DFT results

DFT-r2SCAN gives BaPd(SeO3)2 [C2/c] an electron Frohlich coupling of 8.88, a hole Frohlich coupling of 4.55, a hole polaron binding of 172 meV, a hole polaron mass of 7.2 m_e and a mean longitudinal polar phonon of 35 meV. DFT-r2SCAN gives AlThLiSi2 [#119] a reflectance (450 nm) of 50 %, a reflectance (550 nm) of 57 %, a reflectance (633 nm) of 66 % and a reflectance (650 nm) of 66 %.